ZnBa2 in I4/mcm; DFT (r2SCAN); cell volume (Z = 4) 521.8 Å³; volume per atom 43.48 Å³